Simulation summary

Ba1 In2 S2 Se2 (space group Cccm, no. 66), n-type carriers; HSE06 + SOC; Seebeck coefficient at 600 K (doping 1e+18 per cm³) -476 μV/K; Seebeck coefficient at 600 K (doping 1e+19 per cm³) -289 μV/K; Seebeck coefficient at 600 K (doping 1e+20 per cm³) -161 μV/K
Ca3 F2 Sn1 (space group Cmcm, no. 63), n-type carriers; HSE06 + SOC; Seebeck coefficient at 600 K (doping 1e+18 per cm³) -635 μV/K; Seebeck coefficient at 600 K (doping 1e+19 per cm³) -437 μV/K; Seebeck coefficient at 600 K (doping 1e+20 per cm³) -246 μV/K; Seebeck coefficient at 600 K (doping 1e+21 per cm³) -104 μV/K
β-V2O5, n-type carriers; r2SCAN + SOC; Seebeck coefficient at 600 K (doping 1e+18 per cm³) -674 μV/K; Seebeck coefficient at 600 K (doping 1e+19 per cm³) -475 μV/K; Seebeck coefficient at 600 K (doping 1e+20 per cm³) -280 μV/K; Seebeck coefficient at 600 K (doping 1e+21 per cm³) -111 μV/K
Al2 In1 N3 (space group Cmc21, no. 36), valence-band holes; r2SCAN + SOC; Seebeck coefficient at 600 K (doping 1e+18 per cm³) 794 μV/K; Seebeck coefficient at 600 K (doping 1e+19 per cm³) 596 μV/K; Seebeck coefficient at 600 K (doping 1e+20 per cm³) 402 μV/K; Seebeck coefficient at 600 K (doping 1e+21 per cm³) 221 μV/K